Computed values

Q: What does PBEsol give for SrPb<sub>3</sub>Te<sub>4</sub> (Cmmm)?
A: The heat of formation is -0.70 eV per atom.

Task: estimate the r2SCAN result for Ca<sub>4</sub>AsCl<sub>5</sub> (C2/m).
Answer: elastic shear modulus 14 GPa and E 36 GPa

Q: What does PBEsol give for a neutral Te self-interstitial (Te<sub>i</sub>) in Cd<sub>5</sub>Zn<sub>2</sub>Te<sub>7</sub> (R3m) (42 atoms per supercell, pure elements as reference)?
A: The E<sub>f</sub> is 1.48 eV.

Task: estimate the r2SCAN+rVV10 result for a random solid solution of Pd<sub>0.062</sub>Cd<sub>0.938</sub>Se (P6<sub>3</sub>mc).
Answer: mixing energy per atom (ΔE<sub>mix</sub>) 29.1 meV per atom, Ω (regular solution model) 0.994 eV per shared site, total spin moment per atom 0.03 μ_B/atom, ρ<sub>calc</sub> 5.70 g/cc and V/V<sub>Vegard</sub> − 1 -0.5 %

Task: estimate the MACE-MPA-0 (machine-learned potential) result for RhPt<sub>3</sub> (Fmmm).
Answer: C<sub>44</sub> 94.74 GPa, Poisson's ratio (Hill) 0.364, speed of sound (longitudinal, polycrystalline) 4.304 km s⁻¹, shear sound speed (polycrystalline) 1.992 km s⁻¹ and Debye characteristic temperature from elastic data 269.2 K

Task: estimate the r2SCAN result for Ca<sub>4</sub>MgRu (C2/c).
Answer: heat of formation 0.04 eV per atom

Q: What does r2SCAN+U give for ZnTi<sub>2</sub>(PO<sub>4</sub>)<sub>3</sub> (R-3c)?
A: The net spin moment is 0.06 μ_B/atom.

Q: What does r2SCAN+rVV10 give for Pm-3m HfIr3(111) on P6/mmm TaB2(0001)?
A: The ideal work of separation (W<sub>sep</sub>) is 5.88 J/m², the smallest cross-interface atomic separation is 2.55 Å and the Φ(HfIr<sub>3</sub>) − Φ(TaB<sub>2</sub>) is 0.10 eV.

Q: What does r2SCAN give for Y<sub>3</sub>Mg<sub>3</sub>PdAg<sub>2</sub> (P-62m)?
A: The bare intraband plasma frequency ħω_p is 3.69 eV, the minimum unscreened plasma energy over polarizations is 3.01 eV, the energy of the lowest-lying plasmon is 10.90 eV, the −ε<sub>1</sub>/ε<sub>2</sub> at 633 nm is 0.73, the opaque-surface solar absorptance α<sub>sol</sub> is 34 % and the VLT (10 nm film) is 37 %.

Task: estimate the HSE06 result for Mg<sub>3</sub>CuO<sub>4</sub> (Pm-3m).
Answer: theoretical band gap 0.00 eV

Task: estimate the PBE0 result for beta-sodium tetrahydridoborate (P4<sub>2</sub>/nmc).
Answer: heat of formation -0.35 eV per atom
Measurements on NaBH4 (Fm-3m) find a formation enthalpy of -188.6 kJ/mol (298 K).

Task: estimate the r2SCAN result for TiPd5Ge (P4/mmm).
Answer: Ge 4p orbital occupancy per atom 2.8 and Ge 4p-band center vs. E<sub>F</sub> (occupied states) -4.44 eV